| compound | space group | functional | result |
|---|---|---|---|
| Mg3Hg4STe6 | R3m, rhombohedral | r²SCAN | volume of the unit cell (hexagonal axes) 1392 Å³; number of formula units Z 3 |
| ZrTiN2 | R3m, rhombohedral | PBEsol | cell volume (hexagonal axes) 159.9 Å³; number of formula units Z 3 |